1. AlCu2RuSi in P4/nmm: PBEsol E_form -0.41 eV per atom
2. TaTiH4 in I41/amd, element: H: PET-MAD, harmonic, on a structure that the potential relaxed and DFT didn't lowest Γ-point optical phonon frequency from a machine-learned potential (negative if imaginary) 120 cm⁻¹, MLIP highest zone-center phonon frequency without the non-analytical correction 1417 cm⁻¹, lowest cell-doubling zone-boundary phonon frequency (MLIP, imaginary modes shown as negative) 66 cm⁻¹, largest imaginary phonon frequency from a machine-learning potential (given as negative, 0 if none) 0 cm⁻¹, highest phonon frequency from a machine-learned interatomic potential 1421 cm⁻¹, average phonon frequency from a machine-learning interatomic potential 888 cm⁻¹
3. CoLiCs2H6 in P-3m1: PET-MAD corrected by r²SCAN, by classical dynamics (remark: an upper limit) log₁₀ Dtr of H (or upper bound) at 600 K for a vacancy fraction of 2% on its sublattice (classical MD, DFT-corrected potential) -8.10 cm²/s, base-10 logarithm of the partial ionic conductivity of hydrogen at 600 K with 2% of H sites unoccupied (value or upper bound) -3.06 log₁₀ of S/cm
4. delafossite CuScO2 in R-3m, +1% (10-10) biaxial strain: PBEsol (remark: doubtful) CBM effective mass 0.67 mₑ
5. In4P3As in P-4m2: GFN1-xTB (tight binding) volume 26.9 Å3/atom
6. aluminum chloride in C2/m, two-dimensional (2D) nanosheet, thickness of 2 layers: PBE+D3(BJ) cleavage energy 0.19 J/m^2
7. Y4Sn3 in I-43d: r²SCAN volume 28.7 Å3/atom
8. Li2AuGa in F-43m: PBEsol density of states within about 0.2 eV of the Fermi energy 0.294 states/eV per atom, mean Fermi velocity ⟨vF⟩ 10.41 10⁵ m/s, G_VRH 31.97 GPa, Young's modulus (Voigt–Reuss–Hill average) 83.23 GPa, C11 86.20 GPa, C12 61.83 GPa
9. Sr3PbTe4 in Pm-3m: PBEsol volume 35.6 Å3/atom
10. GeSi11 in Pmm2, +3% uniaxial strain along [010], other dimensions held: MACE-MPA-0 (machine-learned potential) lowest Γ-point phonon frequency excluding acoustic modes (imaginary reported as negative) 92.22 cm⁻¹
11. Bi2PdCs2 in Cmcm: r²SCAN+rVV10 static εr 13.4
12. CrSI in F-43m: r²SCAN+rVV10 volume 25.6 Å3/atom